Within r²SCAN+rVV10, PbCu(SO4)(OH)2 (P21/m) is found to have a highest phonon frequency ω_max of 3577 1/cm, a highest longitudinal-optic mode frequency at the Brillouin zone centre of 3577 1/cm, a phonon band centre of 650 1/cm, a Debye temperature from the mean phonon frequency of 1246 K, a maximum phonon gap of 1814 1/cm and a ZPVE of 120.8 meV/atom.
Within r²SCAN, KCo2Se2 (I4/mmm) is found to have a highest phonon frequency ω_max of 252 1/cm, a phonon band centre of 145 1/cm, a Debye temperature from the mean phonon frequency of 278 K, a maximum phonon gap of 0 1/cm, a ZPVE of 27.0 meV/atom and a heat capacity per unit mass at constant volume and 298 K of 0.378 kJ/(kg K).
Sr2IrO4 (I4/mmm) was studied in r²SCAN (remark: has imaginary modes; may be too low, without LO-TO splitting), where its highest phonon frequency ω_max equals 840 1/cm.
Co2C (Pnnm) was studied in r²SCAN, where its highest phonon frequency ω_max equals 756 1/cm, its phonon band centre equals 351 1/cm, its Debye temperature from the mean phonon frequency equals 672 K, its maximum phonon gap equals 61 1/cm, its ZPVE equals 65.2 meV/atom and its heat capacity per unit mass at constant volume and 298 K equals 0.445 kJ/(kg K).
NaPdPS4 (I4/mcm) was studied in r²SCAN, where its highest phonon frequency ω_max equals 612 1/cm, its highest longitudinal-optic mode frequency at the Brillouin zone centre equals 612 1/cm, its phonon band centre equals 240 1/cm, its Debye temperature from the mean phonon frequency equals 460 K, its maximum phonon gap equals 116 1/cm and its ZPVE equals 44.6 meV/atom.
Within r²SCAN, n = 2 Ruddlesden–Popper Sr3Ti2O7 is found to have a highest phonon frequency ω_max of 824 1/cm, a highest longitudinal-optic mode frequency at the Brillouin zone centre of 743 1/cm, a phonon band centre of 308 1/cm, a Debye temperature from the mean phonon frequency of 591 K, a maximum phonon gap of 33 1/cm and a ZPVE of 57.3 meV/atom.
CsKCeF6 (P-31c) was studied in r²SCAN, where its highest phonon frequency ω_max equals 503 1/cm.
Within r²SCAN+U, angelellite (Fe4O3(AsO4)2) (P-1) is found to have a highest phonon frequency ω_max of 924 1/cm, a highest longitudinal-optic mode frequency at the Brillouin zone centre of 920 1/cm, a phonon band centre of 394 1/cm, a Debye temperature from the mean phonon frequency of 756 K, a maximum phonon gap of 115 1/cm and a ZPVE of 73.3 meV/atom.
Ba2GdNbO6 (I4/m) was studied in r²SCAN, where its highest phonon frequency ω_max equals 787 1/cm, its phonon band centre equals 269 1/cm, its Debye temperature from the mean phonon frequency equals 516 K, its maximum phonon gap equals 125 1/cm, its ZPVE equals 50.0 meV/atom and its heat capacity per unit mass at constant volume and 298 K equals 0.338 kJ/(kg K).
Zn3In2Te6 (R3) was studied in r²SCAN+rVV10, where its highest phonon frequency ω_max equals 206 1/cm, its highest longitudinal-optic mode frequency at the Brillouin zone centre equals 206 1/cm, its phonon band centre equals 116 1/cm, its Debye temperature from the mean phonon frequency equals 223 K, its maximum phonon gap equals 16 1/cm and its ZPVE equals 21.6 meV/atom.
Within r²SCAN+U, Ni3CoF8 (C222) is found to have a highest phonon frequency ω_max of 515 1/cm, a highest longitudinal-optic mode frequency at the Brillouin zone centre of 515 1/cm, a phonon band centre of 283 1/cm, a Debye temperature from the mean phonon frequency of 544 K, a maximum phonon gap of 0 1/cm and a ZPVE of 52.7 meV/atom.
CaYO(BO3) (Pnma) was studied in r²SCAN, where its highest phonon frequency ω_max equals 1364 1/cm, its highest longitudinal-optic mode frequency at the Brillouin zone centre equals 1364 1/cm, its phonon band centre equals 449 1/cm, its Debye temperature from the mean phonon frequency equals 861 K, its maximum phonon gap equals 255 1/cm and its ZPVE equals 83.5 meV/atom.
LiYW2O8 (P2/c) was studied in r²SCAN, where its highest phonon frequency ω_max equals 933 1/cm, its highest longitudinal-optic mode frequency at the Brillouin zone centre equals 933 1/cm, its phonon band centre equals 384 1/cm, its Debye temperature from the mean phonon frequency equals 737 K, its maximum phonon gap equals 15 1/cm and its ZPVE equals 71.5 meV/atom.
SiS2 (P21/c) was studied in r²SCAN+rVV10, where its highest phonon frequency ω_max equals 623 1/cm, its highest longitudinal-optic mode frequency at the Brillouin zone centre equals 623 1/cm, its phonon band centre equals 308 1/cm, its Debye temperature from the mean phonon frequency equals 590 K, its maximum phonon gap equals 46 1/cm and its ZPVE equals 57.2 meV/atom.
SrPdP (P6_3/mmc) was studied in r²SCAN, where its highest phonon frequency ω_max equals 307 1/cm, its phonon band centre equals 152 1/cm, its Debye temperature from the mean phonon frequency equals 292 K, its maximum phonon gap equals 109 1/cm, its ZPVE equals 28.3 meV/atom and its heat capacity per unit mass at constant volume and 298 K equals 0.314 kJ/(kg K).
Within r²SCAN, Gd2GeB2O8 (Pbcn) is found to have a highest phonon frequency ω_max of 1150 1/cm, a phonon band centre of 489 1/cm, a Debye temperature from the mean phonon frequency of 938 K, a maximum phonon gap of 35 1/cm, a ZPVE of 90.9 meV/atom and a heat capacity per unit mass at constant volume and 298 K of 0.388 kJ/(kg K).
Within r²SCAN, Mn2Fe3Al3 (Immm) is found to have a highest phonon frequency ω_max of 394 1/cm, a phonon band centre of 233 1/cm, a Debye temperature from the mean phonon frequency of 447 K, a maximum phonon gap of 11 1/cm, a ZPVE of 43.3 meV/atom and a heat capacity per unit mass at constant volume and 298 K of 0.497 kJ/(kg K).
Within r²SCAN+rVV10, Ag2MgGeSe4 (I-4) is found to have a highest phonon frequency ω_max of 306 1/cm, a highest longitudinal-optic mode frequency at the Brillouin zone centre of 306 1/cm, a phonon band centre of 147 1/cm, a Debye temperature from the mean phonon frequency of 282 K, a maximum phonon gap of 59 1/cm and a ZPVE of 27.3 meV/atom.
beta-NiUO4 was studied in r²SCAN+U, where its highest phonon frequency ω_max equals 767 1/cm, its highest longitudinal-optic mode frequency at the Brillouin zone centre equals 758 1/cm, its phonon band centre equals 322 1/cm, its Debye temperature from the mean phonon frequency equals 619 K, its maximum phonon gap equals 0 1/cm and its ZPVE equals 60.0 meV/atom.
Within r²SCAN+rVV10, Tl(IO3)3 (R-3) is found to have a highest phonon frequency ω_max of 825 1/cm, a highest longitudinal-optic mode frequency at the Brillouin zone centre of 814 1/cm, a phonon band centre of 332 1/cm, a Debye temperature from the mean phonon frequency of 637 K, a maximum phonon gap of 226 1/cm and a ZPVE of 61.7 meV/atom.
Within r²SCAN+U, Fe2In2O7 (Fd-3m) (remark: may be too low, without LO-TO splitting) is found to have a highest phonon frequency ω_max of 658 1/cm.
Within r²SCAN, Sm2(CN2)3 (C2/m) is found to have a highest phonon frequency ω_max of 2251 1/cm, a highest longitudinal-optic mode frequency at the Brillouin zone centre of 2249 1/cm, a phonon band centre of 576 1/cm, a Debye temperature from the mean phonon frequency of 1104 K, a maximum phonon gap of 675 1/cm and a ZPVE of 107.1 meV/atom.
Within r²SCAN+rVV10, HfGeS4 (Cmc2_1) is found to have a highest phonon frequency ω_max of 521 1/cm, a highest longitudinal-optic mode frequency at the Brillouin zone centre of 521 1/cm, a phonon band centre of 226 1/cm, a Debye temperature from the mean phonon frequency of 434 K, a maximum phonon gap of 138 1/cm and a ZPVE of 42.1 meV/atom.
Sc5Sb3S (P63/mcm) was studied in r²SCAN, where its highest phonon frequency ω_max equals 378 1/cm, its phonon band centre equals 172 1/cm, its Debye temperature from the mean phonon frequency equals 330 K, its maximum phonon gap equals 0 1/cm, its ZPVE equals 32.0 meV/atom and its heat capacity per unit mass at constant volume and 298 K equals 0.338 kJ/(kg K).
Within r²SCAN, Gd2TiO5 (Pnma) is found to have a highest phonon frequency ω_max of 797 1/cm, a phonon band centre of 326 1/cm, a Debye temperature from the mean phonon frequency of 625 K, a maximum phonon gap of 39 1/cm, a ZPVE of 60.6 meV/atom and a heat capacity per unit mass at constant volume and 298 K of 0.358 kJ/(kg K).
Gd3Sc5O12 (Ia-3d) was studied in r²SCAN, where its highest phonon frequency ω_max equals 742 1/cm, its phonon band centre equals 336 1/cm, its Debye temperature from the mean phonon frequency equals 644 K, its maximum phonon gap equals 53 1/cm, its ZPVE equals 62.4 meV/atom and its heat capacity per unit mass at constant volume and 298 K equals 0.441 kJ/(kg K).
Ca2Cu2HfS5 (C2/m) was studied in r²SCAN, where its highest phonon frequency ω_max equals 345 1/cm, its highest longitudinal-optic mode frequency at the Brillouin zone centre equals 343 1/cm, its phonon band centre equals 187 1/cm, its Debye temperature from the mean phonon frequency equals 359 K, its maximum phonon gap equals 0 1/cm and its ZPVE equals 34.8 meV/atom.
Within r²SCAN+rVV10, PtH2Cl6 (C2/c) is found to have a highest phonon frequency ω_max of 2738 1/cm, a highest longitudinal-optic mode frequency at the Brillouin zone centre of 2738 1/cm, a phonon band centre of 381 1/cm, a Debye temperature from the mean phonon frequency of 731 K, a maximum phonon gap of 2159 1/cm and a ZPVE of 70.8 meV/atom.
Ca6S5 (C2/m) was studied in r²SCAN+rVV10, where its highest phonon frequency ω_max equals 325 1/cm, its highest longitudinal-optic mode frequency at the Brillouin zone centre equals 325 1/cm, its phonon band centre equals 197 1/cm, its Debye temperature from the mean phonon frequency equals 377 K, its maximum phonon gap equals 0 1/cm and its ZPVE equals 36.6 meV/atom.
Within r²SCAN, Fe2VSi (Fm-3m) is found to have a highest phonon frequency ω_max of 414 1/cm, a phonon band centre of 262 1/cm, a Debye temperature from the mean phonon frequency of 503 K, a maximum phonon gap of 9 1/cm, a ZPVE of 48.8 meV/atom and a heat capacity per unit mass at constant volume and 298 K of 0.455 kJ/(kg K).
K3Gd(BH4)6 (P2_1/c) was studied in r²SCAN, where its highest phonon frequency ω_max equals 2503 1/cm, its phonon band centre equals 1028 1/cm, its Debye temperature from the mean phonon frequency equals 1972 K, its maximum phonon gap equals 949 1/cm, its ZPVE equals 191.2 meV/atom and its heat capacity per unit mass at constant volume and 298 K equals 1.03 kJ/(kg K).
Within r²SCAN+rVV10, InSnTe3 (C2/m) is found to have a highest phonon frequency ω_max of 171 1/cm, a phonon band centre of 89 1/cm, a Debye temperature from the mean phonon frequency of 171 K, a maximum phonon gap of 0 1/cm, a ZPVE of 16.6 meV/atom and a heat capacity per unit mass at constant volume and 298 K of 0.199 kJ/(kg K).